{"compound": "CHfNZr", "space_group": "R3m, rhombohedral", "method": "PET-MAD-S 1.6 (machine-learned potential)", "volume of the unit cell (hexagonal axes) [Å³]": 148.2, "number of formula units Z": 3}